Crystal, Symmetry, Theory, Result
tetragonal LaPd2Ga2, "P4/nmm, #129", r²SCAN, cell volume (10 atoms) 196.1 Å³
Na3VO4, C2, r²SCAN, cell volume (16 atoms) 225.8 Å³